Compound, Symmetry, Functional, Result
NbHfCN, R3m, PET-OMat-S (machine-learned potential), cell volume V (hexagonal axes) 139.9 Å³; number of atoms in the cell 12; volume per atom 11.66 Å³
ZnTl2Se4, P-42m, r2SCAN meta-GGA, cell volume V (Z = 1) 200.0 Å³
ordered Al0.75In0.25N, Cmmm, revPBE, cell volume V 156.8 Å³; number of atoms in the cell 16
BaCa2V6O15, P1, PBE+U, cell volume V 297.1 Å³; number of formula units Z 1
Y7ZrNb8O32, P1, r²SCANh, cell volume V 578.9 Å³; number of formula units Z 1
K2CaCdSb2, P-4m2, HISS, cell volume V 209.8 Å³; number of atoms in the cell 6; volume per atom 34.97 Å³
Cu2Ge, Fm-3m, rSCAN, cell volume V 178.2 Å³; number of atoms in the cell 12
InSbTe3, R3m, PBE+D3(BJ), cell volume V (hexagonal axes) 461.9 Å³; number of atoms in the cell 15
Mg3Zn3GeO8, C2/m, HSE06 hybrid DFT, cell volume V (Z = 2) 302.4 Å³
Y12BiTa3O28, P2, r²SCANh, cell volume V (Z = 1) 587.0 Å³; volume per atom 13.34 Å³
TlSe-type InGaSe2, I4/mcm, HSE06 hybrid DFT, cell volume V 419.9 Å³; number of formula units Z 4; volume per atom 26.24 Å³
Ge3SeTe2, Immm, PET-OMat-S (machine-learned potential), cell volume V (12 atoms) 307.8 Å³